Q: What does r2SCAN meta-GGA give for NaCdPO4 (Pnma)?
A: The field gradient Vzz (P) is -1.14 ×10²¹ V/m² and the field gradient's asymmetry (P) is 0.58.

Task: estimate the r2SCAN meta-GGA result for NiPtCu6 (P4/mmm).
Answer: shear modulus 57.2 GPa, Young's modulus 156 GPa, Poisson ratio 0.36, density 11.1 g/cm³, hydrostatic bulk modulus 184 GPa and universal anisotropy index 1.7

Q: What does r2SCAN meta-GGA give for cubic Al1 Fe1 Hf1 Ni1 (F4̄3m, cubic)?
A: The mean Bader charge (Hf) is 1.42 e, the mean Bader charge (Fe) is -1.24 e, the mean Bader charge (Ni) is -1.43 e and the mean Bader charge (Al) is 1.26 e.

Q: What does r2SCAN meta-GGA give for monoclinic Co8 Ni3 (C2/m, monoclinic) (remark: metallic, and in good metals electrons carry most of the heat)?
A: The bulk over shear modulus is 2.22, the longitudinal sound speed is 6.20 km/s, the transverse sound speed is 3.29 km/s, the mean sound speed is 3.67 km/s, the Debye temperature is 497 K and the minimum lattice thermal conductivity is 1.5 W/(m K).

Task: estimate the r²SCAN+rVV10 result for Mn at infinite dilution in rhombohedral Pt2 Te3 (R3̄m, rhombohedral) (remark: it replaces Pt).
Answer: heat of solution at saturation 1.12 eV, change of volume -0.1 Å³ per solute atom and solute moment 3.6 μB

Task: estimate the r²SCAN with HSE06 band edges result for a P_Si center in orthorhombic Cu₈SiSe₆ (remark: By its imaginary polar vibration the perfect crystal would distort at 0 K, and these numbers are for the undistorted form).
Answer: transition level above valence band (+1/-1) 0.96 eV and transition level below conduction band (+1/-1) 0.33 eV

Q: What does PBEsol+DMFT give for tetragonal Al2 Mn2 Ni1 Ru1 Ti2 (P4̄m2, tetragonal)?
A: The largest lasting moment of a d shell in the paramagnet is 2.556 μB and the largest instantaneous moment of a d shell is 2.938 μB.

Q: What does DFT (PBEsol) give for orthorhombic Ag3 La1 Si2 Zn1 (Amm2, orthorhombic)?
A: The volume is 18 Å³/atom.

Task: estimate the r²SCAN shifted to the HSE06 gap result for orthorhombic Cu1 Pb1 Se3 Tb1 (Pnma, orthorhombic).
Answer: refractive index at 589 nm (along a) 3.47, refractive index at 589 nm (along b) 3.69 and refractive index at 589 nm (along c) 3.44

Task: estimate the HSE06 hybrid DFT result for the (0 1 3) surface of orthorhombic Ag2 O2 Pd1 (Immm, orthorhombic) (O termination above Ag, from the bulk band edges).
Answer: surface ionization energy 6.1 eV

Q: What does HSE06+SOC give for hole carriers in triclinic hilgardite (Ca₂B₅O₉Cl·H₂O) (P1, triclinic)?
A: The highest power factor over relaxation time (300 K) is 12 ×10¹⁰ W/(m K² s), the highest power factor over relaxation time (600 K) is 14 ×10¹⁰ W/(m K² s) and the highest power factor over relaxation time (900 K) is 12 ×10¹⁰ W/(m K² s).

Q: What does r2SCAN meta-GGA give for tetragonal Co1 Pd2 Zr1 (P4/mmm, tetragonal) (remark: the magnetic order is undecided)?
A: The largest atomic moment is 1.32 μB, the magnetisation is 0.15 T, the size of the spin polarisation at Fermi level is 85 % and the lead of parallel spins over the best other order is 2 meV per magnetic atom.